DFT results

DFT-r2SCAN run on Nb₅PdRh₄ (space group #123) finished: incompressibility = 229 GPa
r²SCAN+rVV10 run on P₂S₅ (space group #43) finished: incompressibility = 19 GPa
DFT-r2SCAN run on Bi₇O₂₀P₄ (space group #2) finished: incompressibility = 72 GPa
DFT-r2SCAN run on Ba₂CrO₄ (space group #139) finished: incompressibility = 94 GPa
r²SCAN+rVV10 run on ILa₅SbTe₃ (space group #107) finished: incompressibility = 58 GPa
SevenNet-l3i5+D3(BJ) (machine-learned potential) run on CsGaSe₂ (space group #15) finished: incompressibility = 14 GPa
DFT-r2SCAN run on La2Au4InAl3 (space group P-4m2) finished: incompressibility = 99 GPa
DFT-r2SCAN run on Ba₅Ir₄O₁₈V (space group #1) finished: incompressibility = 48 GPa